{"compound": "TiSnS4", "space_group": "Pc", "method": "DFT-LDA", "volume of the unit cell (12 atoms) [Å³]": 221.7}
{"compound": "Ta2Ru", "space_group": "P-3m1", "method": "GGA-PBEsol", "volume of the unit cell (Z = 2) [Å³]": 96.25}
{"compound": "TaNbN2", "space_group": "P3m1", "method": "GGA-PBE", "volume of the unit cell [Å³]": 52.60, "number of formula units Z": 1, "volume per atom [Å³]": 13.15}
{"compound": "CsMoF3", "space_group": "P4/mmm", "method": "r2SCAN+U", "volume of the unit cell (Z = 1) [Å³]": 96.00}
{"compound": "ZnGaON", "space_group": "Pmc21", "method": "r2SCAN meta-GGA", "volume of the unit cell (Z = 2) [Å³]": 93.52, "volume per atom [Å³]": 11.69}
{"compound": "Au4Ag2Li3", "space_group": "C2/m", "method": "PET-OMAD-S (machine-learned potential)", "volume of the unit cell (18 atoms) [Å³]": 283.8}
{"compound": "TiMoNbIr", "space_group": "F-43m", "method": "SevenNet-0 (machine-learned potential)", "volume of the unit cell (Z = 4) [Å³]": 253.9, "volume per atom [Å³]": 15.87}
{"compound": "CaSnHgO2Cl2", "space_group": "Cm", "method": "MACE-MPA-0 (machine-learned potential)", "volume of the unit cell (14 atoms) [Å³]": 293.8}